With r2SCAN, we obtain for YMg$_{2}$Al$_{9}$ (R$\bar{3}$m) an enthalpy of formation of -0.12 eV/atom.
With r2SCAN+rVV10, we obtain for Ba$_{3}$SiS$_{5}$ (I4/mcm) an enthalpy of formation of -2.03 eV/atom.
Calculations on CuNb$_{2}$S$_{6}$ (C2/m) with r2SCAN+rVV10 yield an enthalpy of formation of -0.86 eV/atom.
Calculations on BaPd$_{3}$Sb$_{2}$ (C2/m) with r2SCAN yield an enthalpy of formation of -0.73 eV/atom.
With r2SCAN, we obtain for Ca$_{6}$In$_{2}$NF (Fm$\bar{3}$m) an enthalpy of formation of -1.22 eV/atom.
With r2SCAN, we obtain for CaLaPd4In2 (P-6m2) an enthalpy of formation of -0.78 eV/atom.
With PBEsol, we obtain for InZn$_{2}$ (R$\bar{3}$m) an enthalpy of formation of 0.20 eV/atom.
With PBE+D3, we obtain for Li$_{3}$NiCoMnO$_{6}$ (C2) an enthalpy of formation of -1.66 eV/atom.